## C4H8N3O4As in P1, under 1 GPa
HSE06+BSE results
Eb^exc of the direct-exciton ground state: 1.456 eV
energy of the lowest optically active exciton: 3.229 eV
RI at 589 nm (incl. excitons): 1.888

## Cu2NiO4 in C2/c
r2SCAN+U results
remark: Some of its fitted couplings may be false, so none of these values can be relied on
mean local plus induced spin moment per Ni atom: 2 μB